First-principles data

Crystal & Symmetry & Theory & Reflectance trough wavelength [nm] & Minimum reflectance of the dip [%] \\
\hline
Co2PdSe4 & Fd-3m & r²SCAN & 440 & 44 \\